Computed values

Calculations on Ti$_{2}$Co$_{4}$Al$_{3}$ (space group P-3m1) with r²SCAN yield a states at the Fermi level per eV per atom of its element (Ti 3d) of 0.68, a states at the Fermi level per eV per atom of its element (Co 3d) of 0.47 and a states at the Fermi level per eV per atom of its element (Al 3p) of 0.19.